1. cerium plutonium hydride (CePuH4) [P4/mmm]: DFT (r2SCAN) mean Bader charge (Ce) 1.58 e, mean Bader charge (Pu) 1.38 e, mean Bader charge (H) -0.74 e
2. La2Pd3PtAl2 intermetallic [P3m1]: DFT (r2SCAN) mean Bader charge (La) 1.57 e, mean Bader charge (Pd) -1.37 e, mean Bader charge (Pt) -2.06 e, mean Bader charge (Al) 1.51 e
3. W2Ir3Ga [P4/mmm]: DFT (r2SCAN) mean Bader charge (W) 0.98 e, mean Bader charge (Ir) -0.90 e, mean Bader charge (Ga) 0.75 e
4. silver cadmium chloride (AgCdCl4) [P21/c]: r²SCAN+rVV10 mean Bader charge (Ag) 0.84 e, mean Bader charge (Cd) 1.21 e, mean Bader charge (Cl) -0.51 e
5. Cr2O3 [R-3c]: r²SCAN+U mean Bader charge (Cr) 1.87 e, mean Bader charge (O) -1.24 e
6. TiCoRhZn intermetallic [F-43m]: DFT (r2SCAN) mean Bader charge (Ti) 1.46 e, mean Bader charge (Co) -0.44 e, mean Bader charge (Rh) -1.16 e, mean Bader charge (Zn) 0.14 e
7. titanium silicide (Ti5Si3) [I4/mcm]: DFT (r2SCAN) mean Bader charge (Ti) 1.07 e, mean Bader charge (Si) -1.78 e
8. Pt4Cu3Ga [P4/mmm]: DFT (r2SCAN) mean Bader charge (Pt) -0.53 e, mean Bader charge (Cu) 0.39 e, mean Bader charge (Ga) 0.94 e
9. Bi2InTe4 [R-3m]: r²SCAN+rVV10 mean Bader charge (Bi) 0.73 e, mean Bader charge (In) 0.72 e, mean Bader charge (Te) -0.55 e
10. ZrIr6Ga5 [Cmmm]: DFT (r2SCAN) mean Bader charge (Zr) 1.81 e, mean Bader charge (Ir) -0.96 e, mean Bader charge (Ga) 0.79 e
11. LiAg3Te2 [C2/m]: DFT (r2SCAN) mean Bader charge (Li) 0.90 e, mean Bader charge (Ag) 0.12 e, mean Bader charge (Te) -0.63 e
12. Ti4VMn5 [P4/mmm]: DFT (r2SCAN) mean Bader charge (Ti) 1.10 e, mean Bader charge (V) 0.58 e, mean Bader charge (Mn) -1.00 e
13. Y4FeAl [C2/m]: DFT (r2SCAN) mean Bader charge (Y) 1.12 e, mean Bader charge (Fe) -2.02 e, mean Bader charge (Al) -2.44 e
14. strontium iron ruthenium germanide (SrFeRuGe2) [I-4m2]: DFT (r2SCAN) mean Bader charge (Sr) 1.37 e, mean Bader charge (Fe) 0.29 e, mean Bader charge (Ru) -0.55 e, mean Bader charge (Ge) -0.55 e
15. BaAg3In2 intermetallic [Cmcm]: DFT (r2SCAN) mean Bader charge (Ba) 1.31 e, mean Bader charge (Ag) -0.49 e, mean Bader charge (In) 0.08 e
16. bismuth zinc chloride (BiZnCl5) [C2/c]: r²SCAN+rVV10 mean Bader charge (Bi) 1.79 e, mean Bader charge (Zn) 1.20 e, mean Bader charge (Cl) -0.60 e